orthorhombic LiZnI₃ (#36), (190) slab; r²SCAN+rVV10 (remark: perhaps lowered by a distortion); γ_surf: 0.2 J m⁻²
orthorhombic ScPt₂Si (#63), (010) slab, 14.6 Å thick; r²SCAN-L (remark: doubtful: it includes the strain energy of another functional's geometry); γ_surf: 1.8 J m⁻²
rhombohedral Ta₄C₃ (#160), (0001) slab; DFT-r2SCAN; γ_surf: 2.8 J m⁻²
orthorhombic NiMoO₄ (#63), (110) slab, 4.7 Å thick; r²SCAN+rVV10 (remark: doubtful: it includes the strain energy of another functional's geometry); γ_surf: 0.8 J m⁻²
monoclinic VTaO₄ (#14), (010) slab, 7.0 Å thick; DFT-PBEsol; γ_surf: 1.3 J m⁻²
trigonal Ga₃AlP₂Sb₂ (#156), (11-20) slab, 10.2 Å thick; DFT-PBEsol; γ_surf: 0.5 J m⁻²
ThB12 (Fm-3m), (211) surface; r²SCAN+rVV10; γ_surf: 3.0 J m⁻²
monoclinic Ti₄TaMn (#12), (010) slab, 4.4 Å thick; DFT-PBEsol; γ_surf: 2.1 J m⁻²
monoclinic AsSe₂ (#5), (110) slab; DFT-r2SCAN; γ_surf: 0.3 J m⁻²
tetragonal HfRhNiZn (#119), (100) slab, 10.1 Å thick; DFT-PBEsol; γ_surf: 2.2 J m⁻²
CsAlAs2Se5 (P1), (11-1) surface; DFT-r2SCAN; γ_surf: 0.2 J m⁻²
tetragonal Co₅Al₄Si (#123), (105) slab; DFT-r2SCAN; γ_surf: 2.2 J m⁻²
hexagonal Sc₄GeN₃ (#194), (10-10) slab; DFT-r2SCAN; γ_surf: 1.4 J m⁻²
RhPtGe2 (Pmn21), (010) surface, 5.5 Å film; r²SCAN+SOC (remark: doubtful: it includes the strain energy of another functional's geometry); γ_surf: 1.9 J m⁻²
monoclinic Zr₄N₃ (#12), (31-1) slab; DFT-r2SCAN; γ_surf: 1.6 J m⁻²
ErIr2Al3 (P6/mmm), (22-41) surface; DFT-r2SCAN; γ_surf: 1.7 J m⁻²
hexagonal Ni₃GeSi (#187), (11-20) slab, 5.7 Å thick; SevenNet-0 (machine-learned potential); γ_surf: 1.2 J m⁻²
orthorhombic EuNbO₃ (#74), (011) slab, terminated by half a layer of Nb, with O beneath; DFT-r2SCAN; γ_surf: 1.5 J m⁻²
NiSi2P3 (Imm2), (100) surface, 5.2 Å film; DFT-PBEsol; γ_surf: 1.0 J m⁻²
orthorhombic Ta₆Mo₅Ni (#71), (123) slab, without spin polarization; DFT-r2SCAN; γ_surf: 2.8 J m⁻²
triclinic Cu₅InSi₂Se₈ (#1), (-111) slab; DFT-r2SCAN; γ_surf: 0.4 J m⁻²
hexagonal Ti₄AlC₃ (#194), (10-10) slab, terminated by Al (out of Ti₂AlC₂), with 2 Ti (out of Ti₄C₂), 2 C (out of Ti₂AlC₂), Ti₂Al (out of Ti₂AlC₂), Ti₂C₂ (out of Ti₄C₂), Ti₂C₂ (out of Ti₂AlC₂) and Ti₂AlC₂ beneath; DFT-r2SCAN; γ_surf: 2.1 J m⁻²
HgCd3Te4 (P-43m), (100) surface; r²SCAN+rVV10; γ_surf: 0.3 J m⁻²
monoclinic PaCl₅ (#15), (100) slab; r²SCAN+rVV10; γ_surf: 0.1 J m⁻²